* PdPt6Cu5 [P2/m, No. 10]: r²SCAN energy above the ground-state hull 35 meV per atom, cohesive energy per atom 4.93 eV atom⁻¹, total density of states (TDOS) at EF 0.86 per eV per atom, unrenormalized Sommerfeld coefficient γ0 24.4 mJ/(mol K²), density ρ 15.99 g/cm3, E_form (SOC) -0.117 eV atom⁻¹
* Sr5LaSe6 [C2/m]: r2SCAN+rVV10 energy above the ground-state hull 30 meV per atom, cohesive energy per atom 4.85 eV atom⁻¹, total density of states (TDOS) at EF 0.23 per eV per atom, unrenormalized Sommerfeld coefficient γ0 6.5 mJ/(mol K²), density ρ 4.88 g/cm3
* Ce2Rh15Si7 [Pm-3m, No. 221]: r²SCAN energy above the ground-state hull 0.0 meV per atom, cohesive energy per atom 6.01 eV atom⁻¹, total density of states (TDOS) at EF 0.43 per eV per atom, unrenormalized Sommerfeld coefficient γ0 24.2 mJ/(mol K²), density ρ 9.71 g/cm3
* CuZn with Pd on 5 of 10 Cu sites and Bi on 1 of 10 Zn sites: r²SCAN (remark: it fails the test of stability) relative formation volume -5.49 %, formation energy -0.2555 eV/atom, formation energy relative to competing phases 0.0890 eV/atom